Simulation summary

Q: What does r2SCAN give for LiSrLaO3 in Pnma, #62?
A: The effective hole mass along the crystallographic c axis is 2.8 m_e, the m*h,a is 3.2 m_e and the b-axis hole effective mass is 5.6 m_e.

Task: estimate the r2SCAN result for Cs2RbLaF6 in P21/c, #14.
Answer: m*h,a 5.5 m_e, b-axis hole effective mass 5.7 m_e and mh* (⊥ ab plane) 9.6 m_e

Task: estimate the r2SCAN result for Li3TeS3Br in R3m, #160.
Answer: ab-plane hole mass 2.9 m_e and effective hole mass along the crystallographic c axis 0.52 m_e

Q: What does r²SCAN+rVV10 give for Na3La3PaS8 in R-3m, #166?
A: The ab-plane hole mass is 41 m_e.

Q: What does r²SCAN+rVV10 give for BaGa2GeSe6 in C2/c, #15?
A: The hole mass 2° off the bc-plane normal is 0.81 m_e, the b-axis hole effective mass is 0.95 m_e and the hole effective mass at 2° from the c axis is 7.3 m_e.

Q: What does r²SCAN+rVV10 give for Hg2NpO4 in P-1, #2?
A: The effective mass of holes at 24° to the a-axis is 0.42 m_e, the mh* at 10° from [111] is 1.7 m_e and the mh* at 4° from [11−1] is 6.8 m_e.

Task: estimate the r²SCAN+U result for MgCoCm2O6 in P21/c.
Answer: mh* at 23° from [101] 6.8 m_e, mh* at 12° from [10−1] 8.2 m_e and b-axis hole effective mass 8.6 m_e

Q: What does r²SCAN+rVV10 give for Cs2AuICl6 in I4/mmm, #139?
A: The ab-plane hole mass is 0.082 m_e and the effective hole mass along the crystallographic c axis is 0.96 m_e.